{"formula": "MnPd3PtNi3", "sg": "P-4m2", "xc": "PBEsol", "remark": "doubtful", "magnetic moment [μB per atom]": 0.76}
{"formula": "Ni7AlAs2", "sg": "I4/mmm", "xc": "r²SCAN", "shortest Ni–As distance [Å]": 2.32, "shortest Ni–Al distance [Å]": 2.50, "distance between nearest nickel atoms [Å]": 2.50}
{"formula": "rhombohedral caesium germanium iodide", "xc": "r²SCAN+D3", "E_f [eV/atom]": -0.93}
{"formula": "Ca2TeCl2", "sg": "P-3m1", "xc": "LDA", "frequency of the lowest Γ-point optical mode (negative values denote imaginary frequencies) [cm⁻¹]": 115.2}